Simulation summary

corundum-type indium oxide was studied in r2SCAN, where its 1D RMS atomic displacement (O, 0 K) equals 5.4 pm, its 1D RMS atomic displacement (O, 300 K) equals 7.5 pm, its 1D RMS atomic displacement (In, 0 K) equals 3.2 pm and its 1D RMS atomic displacement (In, 300 K) equals 6.4 pm.

LaYV2O8 (space group I-4m2) was studied in r2SCAN, where its 1D RMS atomic displacement (O, 0 K) equals 6.2 pm, its 1D RMS atomic displacement (O, 300 K) equals 10.2 pm, its 1D RMS atomic displacement (V, 0 K) equals 3.8 pm, its 1D RMS atomic displacement (V, 300 K) equals 7.2 pm, its 1D RMS atomic displacement (Y, 0 K) equals 3.7 pm and its 1D RMS atomic displacement (Y, 300 K) equals 7.4 pm.